First-principles data

La4SnAs2 in I-42d / r2SCAN+rVV10 / net magnetic moment: 0.1 μB per atom